DFT results

With DFT (r2SCAN), we obtain for Sc₆BiAs₂Te₃ [C2/m, #12] a computed energy band gap of 0.00 eV.